First-principles data

| crystal | space group | functional | result |
|---|---|---|---|
| strontium tin selenide SrSnSe2 | Cm, No. 8 | GGA-PBEsol | conventional cell volume (Z = 2) 227.3 Å³ |
| RbAlS2 | P42/m | LDA | unit cell volume (8 atoms) 274.9 Å³ |
| Hg4Se3S | P-43m, No. 215 | PET-MAD-S 1.6+D3(BJ) (machine-learned potential) | cell volume (8 atoms) 226.9 Å³; volume per atom 28.37 Å³ |
| Rh-Co-Ag compound RhCo4Ag | P-6, No. 174 | GGA-PBE | conventional cell volume (Z = 1) 76.39 Å³; volume per atom 12.73 Å³ |
| trigonal ZrLi2F6 | - | r2SCANh | volume of the conventional unit cell 97.83 Å³; number of atoms in the cell 9 |
| Ta-Nb compound TaNb | Cmmm, No. 65 | r²SCAN | conventional cell volume 72.24 Å³; number of atoms in the cell 4 |
| indium gallium aluminum nitride In3Ga2AlN6 | P3m1, No. 156 | GGA-PBE | unit cell volume 166.6 Å³; number of formula units Z 1 |
| ZnCa2SO6 | R-3, No. 148 | MACE-MPA-0 (machine-learned potential) | volume of the conventional unit cell (hexagonal axes, 30 atoms) 314.3 Å³; volume per atom 10.48 Å³ |